DFT-HSE06 run on zircon-type calcium chromate, (100) surface, O termination above CaCrO2, from the bulk band edges finished: VBM depth below vacuum = 8.62 eV
DFT-r2SCAN run on Er3Cu3Sb4 (I-43d), (110) surface (remark: 4f levels left out) finished: VBM depth below vacuum = 3.52 eV